First-principles data

When KRbHgTe in F-43m is calculated with DFT (r2SCAN), the volume of the unit cell is 607.5 Å³ and the number of formula units Z is 4.
We ran rVV10 on orthorhombic NbV3C2N2 in Pmm2 and found that its conventional cell volume is 78.67 Å³ and its number of atoms in the cell is 8.
When SnGe in F-43m is calculated with GFN1-xTB (tight binding), the volume of the conventional unit cell is 226.2 Å³ and the number of formula units Z is 4.
When rhombohedral PdCl3 (palladium trichloride) in R-3c is calculated with r2SCAN+rVV10, the cell volume (hexagonal axes) is 500.6 Å³ and the number of atoms in the cell is 24.
We ran DFT (PBE) on monoclinic CuAu2Zr6 in C2/m and found that its volume of the conventional unit cell (18 atoms) is 374.2 Å³.
When Ta4CrW3N4 in I4mm is calculated with DFT (r2SCAN), the cell volume V is 290.2 Å³ and the number of formula units Z is 2.
When MgMnTe2 in P3m1 is calculated with r2SCAN+rVV10, the conventional cell volume is 127.2 Å³ and the number of formula units Z is 1.
When rhombohedral MnPbZnMgO6 in R3 is calculated with DFT (PBEsol), the volume of the unit cell (hexagonal axes) is 325.3 Å³ and the number of formula units Z is 3.